Computed values

r2SCAN predicts that MgVN2 [P2/c] has a density of 4.53 g/cm³ and an energy above competing phases of 27 meV/atom. r2SCAN gives SmMoO4F [P21/c] a mean on site force constant (Sm) of 219 N/m, a mean on site force constant (Mo) of 949 N/m, a mean on site force constant (O) of 259 N/m and a mean on site force constant (F) of 97 N/m. r2SCAN gives TaPd5 [C2/m, #12] an elastic constant (C11) of 324 GPa, an elastic constant (C12) of 170 GPa, an elastic constant (C13) of 137 GPa, an elastic constant (C22) of 314 GPa, an elastic constant (C23) of 145 GPa and an elastic constant (C33) of 373 GPa. Boltzmann equation in PET-MAD, on a structure that the potential relaxed and DFT didn't predicts that Ba3Si4S [I4/mcm, #140] (temperature: 300) has a share of the lattice thermal conductivity that is tunnelling between modes at 300 K by the Boltzmann equation in a learned potential of 5.47 %, a share of the heat-carrying phonons' scattering that is by four-phonon collisions at 300 K by the Boltzmann equation in a learned potential of 9.9 %, a free path beyond which half of the heat is carried at 300 K by the Boltzmann equation in a learned potential of 22.0 nm, a lattice thermal conductivity along a at 300 K by the Boltzmann equation in a learned potential of 1.83 W/(m K), a lattice thermal conductivity along b at 300 K by the Boltzmann equation in a learned potential of 1.83 W/(m K) and a lattice thermal conductivity along c at 300 K by the Boltzmann equation in a learned potential of 1.93 W/(m K). mTASK predicts that TiMn2O6 [P-31m, #162] (remark: not the ground state) has a net magnetic moment of 0.67 μB per atom. r2SCAN predicts that CrTi5N6 [C2/m] has a mean Bader charge (Cr) of 1.55 e, a mean Bader charge (Ti) of 1.84 e and a mean Bader charge (N) of -1.80 e. r2SCAN with HSE06 band edges gives a missing O atom (VO) in Ba5Si8O21 [C2/c, #15] (8f position, fractional coordinates 0.2, 0.39, 0.65, synthesis conditions most favouring the defect) (remark: further charges may be stable; The perfect crystal gains by a distortion that a defect or a carrier set off in another calculation, so it is probably unstable at 0 K, and these numbers are for the undistorted form) a formation energy with Fermi level in mid gap of 0.84 eV. r2SCAN predicts that TlIn8Pb2 [I4/mmm] has a volume of 27.7 Å³ per atom. HSE06 predicts that Ta2NbO8 [Cmm2, #35] has a computed band gap of 0.00 eV. r2SCAN gives Ba4SrAg [C2/c, #15] a cohesive energy of 2.16 eV/atom and a density of 3.77 g/cm³. r2SCAN predicts that Hf4BC3 [Pm-3m, #221] (+1.6% uniaxial strain parallel to [111]) has a density of states within about 0.2 eV of the Fermi level of 0.255 states/eV per atom, an energy relative to the unstrained cell of 3.799 meV/atom and a uniaxial stress, positive in tension of 6.075 GPa. r2SCAN gives ZrNi2Be3 [Cmmm, #65] a bulk modulus of 161 GPa.